When LiPdCl4 (P-1) is calculated with r2SCAN+rVV10, the formation energy relative to the convex hull is 20 meV per atom, the cohesive energy is 3.03 eV atom⁻¹ and the crystal density is 3.38 g/cc.
We ran r2SCAN+U on Li3Fe2(PO4)2F2 (P-1, #2) and found that its formation energy relative to the convex hull is 29 meV per atom and its crystal density is 3.38 g/cc.
When Zr2BrCl5 (Amm2, #38) is calculated with r2SCAN+rVV10, the formation energy relative to the convex hull is 13 meV per atom, the cohesive energy is 4.52 eV atom⁻¹ and the crystal density is 3.36 g/cc.
We ran r2SCAN+rVV10 on Ag2InAlSe4 (I-4, #82) and found that its formation energy relative to the convex hull is 1 meV per atom, its cohesive energy is 3.55 eV atom⁻¹ and its crystal density is 5.40 g/cc.
When TlRe3S4Cl2 (P-1, #2) is calculated with r2SCAN+rVV10, the formation energy relative to the convex hull is 0.0 meV per atom, the cohesive energy is 4.97 eV atom⁻¹, the crystal density is 7.12 g/cc and the SOC-corrected formation energy is -0.797 eV atom⁻¹.
We ran r2SCAN+rVV10 on ZnN2H4Te (P21) and found that its formation energy relative to the convex hull is 134 meV per atom, its cohesive energy is 3.14 eV atom⁻¹, its crystal density is 3.66 g/cc and its SOC-corrected formation energy is -0.244 eV atom⁻¹.
We ran r2SCAN meta-GGA on Na6O(PO4)Cl (F-43m, #216) and found that its formation energy relative to the convex hull is 28 meV per atom, its cohesive energy is 4.02 eV atom⁻¹ and its crystal density is 2.32 g/cc.
When Zr2Pd2GaBi (I-42d) is calculated with r2SCAN meta-GGA, the formation energy relative to the convex hull is 0.0 meV per atom, the cohesive energy is 4.83 eV atom⁻¹, the crystal density is 8.85 g/cc and the SOC-corrected formation energy is -0.695 eV atom⁻¹.
When K3Mn2GeCl9 (P-3m1) is calculated with r2SCAN+U+rVV10, the formation energy relative to the convex hull is 53 meV per atom and the crystal density is 2.65 g/cc.
When NiHfCl6 (P-31c) is calculated with r2SCAN+U+rVV10, the formation energy relative to the convex hull is 0.0 meV per atom, the crystal density is 3.89 g/cc and the SOC-corrected formation energy is -1.690 eV atom⁻¹.
When CsFeO2 (Fd-3m, #227) is calculated with r2SCAN+U, the formation energy relative to the convex hull is 23 meV per atom and the crystal density is 4.71 g/cc.
When C12H16N2O5S (P-1) is calculated with r2SCAN+rVV10, the formation energy relative to the convex hull is 167 meV per atom, the cohesive energy is 4.73 eV atom⁻¹ and the crystal density is 1.51 g/cc.
When calcite-type cadmium carbonate is calculated with r2SCAN meta-GGA, the formation energy relative to the convex hull is 0.0 meV per atom, the cohesive energy is 4.95 eV atom⁻¹ and the crystal density is 4.98 g/cc. Measurements on CdCO3 (R-3c) find a density of 5.026 g/cm³ (hexagonal).
When Ag3In2(PO4)3 (C2/c) is calculated with r2SCAN meta-GGA, the formation energy relative to the convex hull is 0.0 meV per atom, the cohesive energy is 4.73 eV atom⁻¹ and the crystal density is 5.64 g/cc.
When RaNiCm2O5 (Immm, #71) is calculated with r2SCAN+U, the formation energy relative to the convex hull is 0.0 meV per atom, the crystal density is 10.65 g/cc, the net magnetic moment is 0.00 μB per formula unit and the SOC-corrected formation energy is -2.892 eV atom⁻¹.
When Cu3GaAl2Se6 (C2, #5) is calculated with r2SCAN meta-GGA, the formation energy relative to the convex hull is 1 meV per atom, the cohesive energy is 3.77 eV atom⁻¹ and the crystal density is 5.03 g/cc.
We ran r2SCAN meta-GGA on PrCuSe2 (P21/c, #14) (remark: 4f levels left out) and found that its formation energy relative to the convex hull is 0.0 meV per atom and its crystal density is 6.58 g/cc.
When K2GeSe2S (C2/m) is calculated with r2SCAN+rVV10, the formation energy relative to the convex hull is 1 meV per atom, the cohesive energy is 3.44 eV atom⁻¹ and the crystal density is 3.16 g/cc.
When Ba2Mn2As2O (C2/m, #12) is calculated with r2SCAN meta-GGA, the formation energy relative to the convex hull is 0.0 meV per atom, the cohesive energy is 4.25 eV atom⁻¹ and the crystal density is 5.65 g/cc.
We ran r2SCAN+rVV10 on MgN2I2 (C2/m) and found that its formation energy relative to the convex hull is 11 meV per atom, its cohesive energy is 3.60 eV atom⁻¹, its crystal density is 3.40 g/cc and its SOC-corrected formation energy is -0.730 eV atom⁻¹.
When Sr3NF3 (Pm-3m, #221) is calculated with r2SCAN meta-GGA, the formation energy relative to the convex hull is 86 meV per atom, the cohesive energy is 4.75 eV atom⁻¹ and the crystal density is 4.07 g/cc.
We ran r2SCAN meta-GGA on Hf2ON2 (Cc) and found that its formation energy relative to the convex hull is 73 meV per atom, its cohesive energy is 7.43 eV atom⁻¹, its crystal density is 10.61 g/cc and its SOC-corrected formation energy is -2.394 eV atom⁻¹.
When RbB3O5 (P212121) is calculated with r2SCAN meta-GGA, the formation energy relative to the convex hull is 0.0 meV per atom, the cohesive energy is 6.31 eV atom⁻¹ and the crystal density is 2.92 g/cc.
We ran r2SCAN+rVV10 on Fr2SiP2 (Ibam, #72) and found that its formation energy relative to the convex hull is 0.0 meV per atom, its crystal density is 5.25 g/cc and its SOC-corrected formation energy is -0.588 eV atom⁻¹.
We ran r2SCAN meta-GGA on geikielite (magnesium metatitanate) and found that its formation energy relative to the convex hull is 0.0 meV per atom, its cohesive energy is 6.22 eV atom⁻¹ and its crystal density is 3.90 g/cc. Measurements on it find a density of 3.91 g/cm³ (298 K).
When Tl2MgBr8 (C2/c, #15) is calculated with r2SCAN+rVV10, the formation energy relative to the convex hull is 43 meV per atom, the cohesive energy is 2.51 eV atom⁻¹, the crystal density is 4.99 g/cc and the SOC-corrected formation energy is -0.835 eV atom⁻¹.
When HfBr2Cl6 (C2/c) is calculated with r2SCAN+rVV10, the formation energy relative to the convex hull is 41 meV per atom, the cohesive energy is 3.17 eV atom⁻¹, the crystal density is 3.48 g/cc and the SOC-corrected formation energy is -1.222 eV atom⁻¹.
When Pa2S5 (C2/c, #15) is calculated with r2SCAN meta-GGA, the formation energy relative to the convex hull is 0.0 meV per atom, the cohesive energy is 5.70 eV atom⁻¹, the crystal density is 6.70 g/cc and the SOC-corrected formation energy is -1.781 eV atom⁻¹.
We ran r2SCAN+rVV10 on C6H10O5 (C2, #5) and found that its formation energy relative to the convex hull is 200 meV per atom, its cohesive energy is 4.56 eV atom⁻¹ and its crystal density is 1.63 g/cc.
When LaCuZnAs2 (P3m1) is calculated with r2SCAN meta-GGA, the formation energy relative to the convex hull is 2 meV per atom, the cohesive energy is 3.86 eV atom⁻¹ and the crystal density is 6.56 g/cc.
We ran r2SCAN+rVV10 on RbSrAsCl6 (P312) and found that its formation energy relative to the convex hull is 102 meV per atom, its cohesive energy is 3.34 eV atom⁻¹ and its crystal density is 2.61 g/cc.
When KGdGeS4 (P21) is calculated with r2SCAN+rVV10, the formation energy relative to the convex hull is 0.0 meV per atom, the cohesive energy is 4.54 eV atom⁻¹ and the crystal density is 3.76 g/cc.